First-principles data

## NaMg2TcN4 (space group Pmn21)
r2SCAN results
4d-projected electron count per Tc site in the occupied bands: 4.5
mean energy of the filled technetium 4d states measured from the valence band edge: -4.11 eV
2p-projected electron count per N site in the occupied bands: 4.4
mean energy of the filled nitrogen 2p states measured from the valence band edge: -1.94 eV

## NaBr·2H₂O(010) slab (space group P2₁/c), outermost layer H, subsurface O
r²SCAN+rVV10 results
azimuthally averaged tensile surface stress: 0.0 N/m